Computed values

Task: estimate the GGA-PBE result for Ba3Y4O9 (R32).
Answer: volume of the unit cell (hexagonal axes) 831.4 Å³ and number of formula units Z 3